SrPt2O6 [P-31m] / LDA / conventional cell volume (Z = 1): 120.8 Å³
B2 RhGa [Pm-3m] / r2SCANh / conventional cell volume: 26.82 Å³ / number of formula units Z: 1
YCo3B2 [P6/mmm] / PBE / conventional cell volume (Z = 1): 65.28 Å³
Hf2PdAl3 [R-3m] / PBEsol / conventional cell volume (hexagonal axes): 300.2 Å³ / number of atoms in the cell: 18 / volume per atom: 16.68 Å³
LaTi2Al4 [I4/mmm] / PBEsol / conventional cell volume (14 atoms): 260.8 Å³
AlB6As7 [R3] / GFN1-xTB (tight binding) / conventional cell volume (hexagonal axes): 592.1 Å³ / number of formula units Z: 3
TiHf2NbO8 [Pmmm] / PBEsol / conventional cell volume (Z = 1): 142.0 Å³
K2EuZnSb2 [Pmc21] / PBE+U / conventional cell volume (Z = 2): 393.6 Å³
CuAlSeS [P-4] / PBEsol / conventional cell volume (16 atoms): 314.3 Å³ / volume per atom: 19.64 Å³
Se [Pbam] / r2SCAN+D4 / conventional cell volume (4 atoms): 101.0 Å³
ZrTa2Fe3 [P4/mmm] / PBEsol / conventional cell volume (6 atoms): 86.70 Å³
MgBe3C8 [Immm] / r2SCAN+rVV10 / conventional cell volume: 248.0 Å³ / number of formula units Z: 2
C4H4N8O2 [P21/c] / HSE06+D3 / conventional cell volume: 364.5 Å³ / number of atoms in the cell: 36 / volume per atom: 10.13 Å³
Mg2Mo2FeO8 [Cmce] / PBE+U / conventional cell volume (Z = 4): 642.2 Å³
TaMnGe4 [C2/m] / LDA / conventional cell volume: 172.0 Å³ / number of atoms in the cell: 12 / volume per atom: 14.34 Å³
tetragonal ZrAl3 / PBE / conventional cell volume: 279.4 Å³ / number of formula units Z: 4
Pb2NiF6 [P-3m1] / r2SCAN / conventional cell volume: 118.0 Å³ / number of formula units Z: 1
LaCmCl6 [P-6] / PBEsol / conventional cell volume: 198.7 Å³ / number of atoms in the cell: 8
Ag2AuBr6 [P21/c] / r2SCAN / conventional cell volume: 542.2 Å³ / number of atoms in the cell: 18 / volume per atom: 30.12 Å³
MnCrAl [P4/nmm] / PET-OMat-S (machine-learned potential) / conventional cell volume: 72.06 Å³ / number of atoms in the cell: 6
La2SnPbO2 [P4mm] / r2SCAN / conventional cell volume: 143.3 Å³ / number of atoms in the cell: 6
monoclinic W18O49 / HSE06 / conventional cell volume (67 atoms): 874.7 Å³ / volume per atom: 13.06 Å³
C15 SmRh2 / PBE0 / conventional cell volume (24 atoms): 427.2 Å³ / volume per atom: 17.80 Å³
Na2Ag3Br5 [C2/m] / GAM / conventional cell volume (20 atoms): 559.8 Å³
CPb3 [Pmmn] / r2SCAN / conventional cell volume: 231.8 Å³ / number of formula units Z: 2 / volume per atom: 28.98 Å³
MgZrO3 [I4/mcm] / PBE / conventional cell volume (Z = 4): 254.0 Å³
Ti6BSb2 [P-62m] / PBEsol / conventional cell volume: 146.1 Å³ / number of atoms in the cell: 9
Ni2SbTe2 [P63/mmc] / PBE / conventional cell volume: 215.3 Å³ / number of atoms in the cell: 10
CaPtAl2 [Cmcm] / PBE / conventional cell volume: 321.9 Å³ / number of formula units Z: 4 / volume per atom: 20.12 Å³
Fr2PtCl6 [Fm-3m] / r2SCAN+rVV10 / conventional cell volume: 1097 Å³ / number of formula units Z: 4
Ba2LaNi3O7 [Pmmm] / PET-OMat-S (machine-learned potential) / conventional cell volume (Z = 1): 186.5 Å³
Ta2Nb2CN [P3m1] / PET-OMAD-S (machine-learned potential) / conventional cell volume (6 atoms): 80.80 Å³